inverse perovskite Er3InN by r2SCAN -> shortest Er–N bond length 2.37 Å, shortest Er–In bond length 3.35 Å
C28H24Cu2N6O12 (space group P-1) by r2SCAN+rVV10 -> shortest Cu–O bond length 1.93 Å
NaTiF4 (space group #60) by r2SCAN+U -> shortest Ti–F bond length 1.89 Å, shortest Na–F bond length 2.22 Å
Y3CSe (space group #15) by r2SCAN -> shortest Y–C bond length 2.40 Å, shortest Y–Se bond length 2.83 Å